Computed values

LDA gives ZnY3N (Pm-3m) a conventional cell volume (Z = 1) of 101.7 Å³.
PET-OMat-S (machine-learned potential) predicts that LiCuS (F-43m) has a conventional cell volume of 170.9 Å³ and a number of formula units Z of 4.